First-principles data

crystal & space group & theory & result \\
\hline
In5Th3 & Cmcm, No. 63 & r²SCAN & unscreened Drude ħω_p 2.49 eV; lowest unscreened intraband plasma energy over electric-field directions 2.28 eV; position of the lowest plasmon resonance 12.66 eV; plasmonic quality factor −ε1/ε2 at 633 nm 0.01; solar absorptance αs (opaque) 40 %; daylight transmittance of a 10 nm film 19 % \\
WSn2O4 & P42/mcm, No. 132 & r2SCAN+rVV10 & total magnetic moment per atom 0.00 μ_B/atom \\
PdHgRb2Br6 & I4/mmm, No. 139 & r2SCAN+rVV10 & effective mass of electrons in the (001) plane 2.0 m_0; effective mass of electrons along the crystallographic c axis 0.15 m_0 \\
ZnTa3 & P4/mmm, No. 123 & r²SCAN & unscreened Drude ħω_p 4.90 eV; lowest unscreened intraband plasma energy over electric-field directions 4.37 eV; position of the lowest plasmon resonance 20.18 eV; plasmonic quality factor −ε1/ε2 at 633 nm 0.16; solar absorptance αs (opaque) 40 %; daylight transmittance of a 10 nm film 20 % \\